Task: estimate the AM05 result for AuNi (space group P4/nmm).
Answer: M_tot per f.u. 0.47 μ_B

Task: estimate the DFT (r2SCAN) result for Cu2LuRhS4 (space group Pmc2_1).
Answer: total magnetic moment 0.00 μB per formula unit

Task: estimate the DFT (PBE) result for BCuTi (space group Cmcm).
Answer: total spin moment per formula unit 0.00 μB

Task: estimate the hybrid DFT (HSE06) result for BaSn(BO3)2 (space group R-3).
Answer: magnetic moment 0.00 μB/formula unit

Q: What does DFT (r2SCAN) give for BeB2O4 (space group Cmc21)?
A: The net magnetic moment is 0.00 μB per formula unit.

Q: What does r2SCAN+D4 give for AlC3La3 (space group Pmma)?
A: The magnetic moment per formula unit is 0.00 μB.

Q: What does DFT (r2SCAN) give for Hf3NiH4 (space group P4/mmm)?
A: The magnetic moment per formula unit is 0.00 μB.

Task: estimate the DFT (r2SCAN) result for Cu2MgSe3SiTe (space group Cm).
Answer: net magnetic moment 0.00 μB/formula unit